r2SCAN+rVV10 with HSE06 band edges gives Pm on Sb's site in GeSb2Te4 [R3m] (site 3a at 0 0 0.57, in the growth that favours it most) an E_form at the VBM (q = 0) of 0.95 eV and an E_form at the VBM (q = -2) of 1.77 eV. r2SCAN with HSE06 band edges gives an Al-on-Zn substitution in trigonal MgN₂Zn₂ [P3̄m1] (reservoirs: phases into which the host would decompose) an E_form at the VBM (q = 0) of 0.81 eV. r2SCAN with HSE06 band edges gives a Dy-on-Ca substitution in orthorhombic B₄CaO₇ [Pmn2₁] (in the growth regime where the defect forms most readily) (remark: further charges may be stable) an E_form at the VBM (q = +1) of -3.42 eV, an E_form at the VBM (q = 0) of 3.49 eV, an E_form at the VBM (q = -1) of 8.84 eV and an E_form at the VBM (q = -2) of 16.51 eV. r2SCAN with HSE06 band edges predicts that N on O's site in SrO2 [Pnma] (site 4c at 0.37 0.25 0.57, in equilibrium with the phases into which the crystal would decompose) has an E_form at the VBM (q = +1) of 1.96 eV, an E_form at the VBM (q = 0) of 2.52 eV and an E_form at the VBM (q = -1) of 5.73 eV.